r2SCAN run on Ni3Pt2Cu3 in Pmmm finished: μ_0M = 0.31 T, spin polarization at E_F = -46 %
r²SCAN+rVV10 run on C12H13BN8 in P21 finished: stiffness coefficient c46 = 2.0 GPa
HSE06 run on BePo in F-43m finished: hole density-of-states effective mass (HSE06) = 0.44 m₀, HSE06 hole complexity factor = 2.0, smallest principal hole effective mass (HSE06) = 0.27 m₀, largest principal hole effective mass (HSE06) = 0.27 m₀, minimum vertical separation between the two highest valence bands near the VBM (HSE06) = 0.00 eV, assured hole Fermi surface complexity factor (HSE06) = 2.0
r2SCAN run on NaNi4As12 in Im-3 finished: magnetic moment = 0.00 μ_B/atom
HSE06 run on C12H11NO7 in P-1 finished: calculated smallest direct gap = 3.60 eV, calculated SOC-corrected band gap = 3.60 eV
HSE06 run on CeAgCl6 in C2/m finished: calculated band gap E_g = 1.41 eV
HSE06 run on ordered InAs0.8Sb0.2 in R3m, under 1.5 GPa finished: volume per atom = 29.0 Å³ per atom
r2SCAN run on AgTaF6 (silver hexafluorotantalate) in C2/m finished: minimum tantalum–fluorine bond distance d_min = 1.91 Å, minimum silver–fluorine bond distance d_min = 2.43 Å